According to r2SCAN+rVV10, PdSe₂ monolayer on a PtTe₂ electrode has a unrelaxed work of separation of 0.302 J/m², a spacing of 3.16 Å, a work function of the contact of 4.40 eV and a change of vacuum level on adding the sheet of 0.136 eV.